| Crystal | Symmetry | System | Functional | Remark | Result |
|---|---|---|---|---|---|
| KNaGdNbO$_5$ | P4/nmm | - | r²SCAN | - | Weiss temperature -0.22 K |
| NiAs-type ScTe (10$\bar{1}$0) surface | - | - | r²SCAN | - | surface energy per unit area 0.64 J/m^2 |
| Au(111)/Mo-terminated CuAl2-type Mo$_2$B(001) | - | - | r2SCAN+rVV10 | - | ideal work of separation 3.74 J/m^2; W$_{ad}$ (capped at 2γ_metal) 2.45 J/m^2; wetting angle 0 deg; film–substrate separation 2.32 Å |
| InNbO$_3$ | Fd$\bar{3}$m | - | r²SCAN | - | formation energy -2.28 eV/atom |
| ziesite (Cu$_2$V$_2$O$_7$) | - | V 2p photoelectron line, reference: vanadium, in space group 229 | r²SCAN | - | core-level binding energy referenced to the VBM 514.52 eV; core-level ΔE$_b$ 2.42 eV; initial-state term of the binding energy shift ΔE$_B$ 0.93 eV; final-state relaxation component of ΔBE 1.49 eV |
| BaSbO$_3$ | R$\bar{3}$ | - | r²SCAN | - | average volume per atom 15.3 Å³ per atom |
| Ba8La15RhO32 | R-3m | (21-31) surface | r²SCAN | may be polar | surface energy per unit area 0.89 J/m^2 |
| Cu$_2$PdO$_4$ | P$\bar{1}$ | at 600 K | r²SCAN | - | lattice thermal conductivity κ$_L$ of an individual 100 nm crystallite along the a axis 6.0 W/m·K; κ$_L$ along b in a single 100 nm grain 4.4 W/m·K; c-axis lattice thermal conductivity of a single 100 nm grain 4.8 W/m·K |